## PdCu5Au6 (Cmmm)
DFT-r2SCAN results
bare conduction-electron plasma energy Ep: 7.08 eV
lowest principal unscreened plasma frequency: 7.01 eV
−Re(ε)/Im(ε) at a wavelength of 633 nm: 0.88
solar absorptance αs (opaque): 26 %
light transmittance τv of a 10 nm layer: 37 %
bandwidth of hyperbolic dispersion: 0.00 eV

## CuRh2Zr (Fm-3m, No. 225), point defect Zr(Cu)^0, 32-atom supercell
SOGGA results
DOS within ~0.4 eV of EF: 0.491 states/eV per atom

## PdAs2O6 (palladium metaarsenate) (Pmna, No. 53)
DFT-r2SCAN results
bulk modulus B0: 28 GPa

## AgAuBa4O6 (Cmcm, No. 63)
DFT-r2SCAN results
average Bader charge of Ag: 0.47 e
average Bader charge of Ba: 1.52 e
average Bader charge of Au: 0.90 e
average Bader charge of O: -1.24 e